First-principles data

* rhombohedral Nd1 Rb1 Se2 (space group R-3m): r2SCAN+rVV10 vibrational free energy (50 K) 19 meV/atom, vibrational free energy (100 K) 13 meV/atom, vibrational free energy (200 K) -15 meV/atom, vibrational free energy (298 K) -54 meV/atom, vibrational free energy (600 K) -218 meV/atom, vibrational free energy (1000 K) -496 meV/atom
* CdSnAs2(110) (I-42d) covered by FeRh(110) (Pm-3m): r2SCAN+rVV10 (remark: this method failed a lab check: work of separation) work of separation 2.10 J/m²
* rhombohedral Mg2 S8 Ti1 Y3 (space group R-3m): r²SCAN mean on site force constant (Y) 148 N/m, mean on site force constant (Mg) 89 N/m, mean on site force constant (Ti) 113 N/m, mean on site force constant (S) 113 N/m
* antiperovskite Mg3BiN, holes: HSE06+SOC Seebeck coefficient at 600 K (doping 1e+18 per cm³) 477 μV/K, Seebeck coefficient at 600 K (doping 1e+19 per cm³) 283 μV/K, Seebeck coefficient at 600 K (doping 1e+20 per cm³) 118 μV/K
* tetragonal Ca1 Co2 P2 (space group I4/mmm), (101) slab, P termination above Co: r²SCAN surface energy 1.39 J/m2
* half-Heusler LiCaAs (space group F-43m): r²SCAN formation energy -1.15 eV/atom
* orthorhombic Dy1 Ge1 Pt1 (space group Pnma): r²SCAN interband ε2 (3 eV) 12, interband ε2 (5 eV) 10
* α-germanium, B_Ge-C_Ge: HSE06 binding energy (positive if they attract) (B_Ge(-1) + C_Ge(0) → B_Ge–C_Ge(-1)) -0.46 eV
* triclinic Mg1 Nb4 O10 (space group P1): r2SCAN shifted to the HSE06 gap refractive index at long wavelengths 2.74, electronic permittivity 7.49, refractive index at 589 nm 2.79, birefringence at long wavelengths 0.621, birefringence at 589 nm 0.541, onset of direct absorption at 1 per μm 1.33 eV
* monoclinic Cu3 Ni1 O6 (space group P2_1/c): r2SCAN+U magnetic moment 0.00 μB/atom
* Nb2GaC (space group R-3m): r²SCAN reflectance (450 nm) 51 %, reflectance (550 nm) 50 %, reflectance (633 nm) 50 %, reflectance (650 nm) 50 %
* monoclinic B2 Ba2 Cl1 Ho1 O6 (space group P2_1/m): r²SCAN mean on site force constant (Ba) 93 N/m, mean on site force constant (Ho) 259 N/m, mean on site force constant (B) 620 N/m, mean on site force constant (O) 303 N/m, mean on site force constant (Cl) 37 N/m
* monolayer In2Se3-oct stacked on monolayer BiTeCl: HSE06 with r2SCAN's spin-orbit shift computed upper sheet's gap 1.50 eV
* monoclinic Rb2 S4 Te1 (space group C2/m): r2SCAN+rVV10 electrons per atom (filled shells, Rb 4p) 6.0, band centre from the valence band top (filled shells, Rb 4p) -10.77 eV, electrons per atom (filled shells, Te 5s) 1.9, band centre from the valence band top (filled shells, Te 5s) -10.58 eV, electrons per atom (filled shells, Te 5p) 3.7, band centre from the valence band top (filled shells, Te 5p) -2.77 eV
* rhombohedral B2 Ca2 Pd1 Pt6 Sr1 (space group R-3m): r²SCAN interband ε2 (0.5 eV) 47, interband ε2 (0.75 eV) 42, interband ε2 (1 eV) 48, interband ε2 (1.25 eV) 44, interband ε2 (1.5 eV) 36, interband ε2 (2 eV) 16
* hexagonal Fe6 Ge2 P1 (space group P-62m): r²SCAN site moments (Ge) -0.09 μB, site moments (P) -0.08 μB
* orthorhombic Au2 Se4 Sn1 Sr1 (space group I222), electrons: HSE06+SOC Seebeck coefficient at 900 K (doping 1e+18 per cm³) -625 μV/K, Seebeck coefficient at 900 K (doping 1e+19 per cm³) -430 μV/K, Seebeck coefficient at 900 K (doping 1e+20 per cm³) -252 μV/K, Seebeck coefficient at 900 K (doping 1e+21 per cm³) -111 μV/K
* MoSi2(001) (I4/mmm) covered by YSi2(001) (I4_1/amd): r2SCAN+rVV10 work of separation 2.21 J/m², shortest distance across 2.21 Å, contact potential -0.00537 eV
* AgP15 (space group P-1): r2SCAN+rVV10 shifted to the HSE06 gap computed onset above band gap 0.33 eV, onset of direct absorption at 10 per μm 2.36 eV, direct absorption at 589 nm 8.1 per μm, efficiency of an ideal solar cell 0.5 μm thick by direct absorption 19.4 %
* InGeTe3 (space group P-31m), +0.5% biaxial strain in the (0001) plane: LDA computed smallest direct gap 0.477 eV
* trigonal Ga2 Sr1 Y1 Zn2 (space group P-3m1): r²SCAN (remark: metallic, and in good metals electrons carry most of the heat) electronic thermal conductivity by Wiedemann Franz at 300 K 23 W/(m K), bulk over shear modulus 1.36, longitudinal sound speed 4.52 km/s, transverse sound speed 2.75 km/s, mean sound speed 3.04 km/s, Debye temperature 322 K, minimum lattice thermal conductivity 0.70 W/(m K)
* Al4SbAs3 (space group Amm2): MACE-MPA-0 (machine-learned potential) volume 24.7 Å³/atom
* Bi incorporated on the P sublattice at the In0.5Al0.5P-on-In0.5Ga0.5P(001) interface, 1.55·10¹⁴ at./cm²: r²SCAN energy relative to the main interface site (in place of P, in the interior of In0.5Ga0.5P) 0.00 eV, energy relative to the main interface site (in place of P, in the seventh atomic layer of In0.5Ga0.5P) 0.00 eV, energy relative to the main interface site (in place of P, in the third atomic layer of In0.5Ga0.5P) 0.00 eV, energy relative to the main interface site (in place of P, in the first atomic layer of In0.5Ga0.5P) 0.11 eV, energy relative to the main interface site (in place of P, in the second atomic layer of In0.5Al0.5P) 0.21 eV, energy relative to the main interface site (in place of P, in the interior of In0.5Al0.5P) 0.22 eV
* orthorhombic Ge1 Mn2 (space group Pnma): r²SCAN magnetic moment 0.00 μB/atom
* triclinic C14H22CoN4O12 (space group P-1): r2SCAN+rVV10 site moments (Co) 2.58 μB
* orthorhombic Cl1 Ga1 Te1 (space group Pnnm), F_Te defect: HSE06 transition level above valence band (+1/-1) 1.47 eV, transition level below conduction band (+1/-1) 1.56 eV
* orthorhombic In4 Ir1 La1 (space group Cmcm): r²SCAN field gradient Vzz (La) 10.6 ×10²¹ V/m², field gradient's asymmetry (La) 0.03, quadrupole coupling size (La) 52.7 MHz, highest NQR line (La) 11.3 MHz
* BaZr2O5 (space group C2/m), electrons: r2SCAN+SOC Seebeck coefficient at 600 K (doping 1e+18 per cm³) -616 μV/K, Seebeck coefficient at 600 K (doping 1e+19 per cm³) -418 μV/K, Seebeck coefficient at 600 K (doping 1e+20 per cm³) -225 μV/K, Seebeck coefficient at 600 K (doping 1e+21 per cm³) -67 μV/K
* BiSbSe3S (space group Cm), temperature: 600, bands: hse06, carriers: electrons, doping: 19: perturbation theory (r2SCAN) electronic permittivity, as AMSET was given it 13.8
* TiNbGa2As2 (space group P4mm), on the lattice of TiNbSi2As2: GGA-PBEsol (remark: without LO-TO splitting) highest zone-center phonon 310 cm-1
* monoclinic As4 Hf2 Pd4 Ti1 (space group Pm), electrons: HSE06+SOC highest power factor over relaxation time (300 K) 2.8 ×10¹⁰ W/(m K² s), highest power factor over relaxation time (600 K) 5.6 ×10¹⁰ W/(m K² s), highest power factor over relaxation time (900 K) 5.8 ×10¹⁰ W/(m K² s)
* orthorhombic Bi2O2S (bismuth oxysulfide) (space group Pnnm): GW (G0W0@r2SCAN) computed least direct gap 2.08 eV, quasiparticle weight at valence top 0.76, quasiparticle weight at conduction bottom 0.81, computed band gap with spin-orbit coupling 1.37 eV, computed least direct gap with spin-orbit coupling 1.76 eV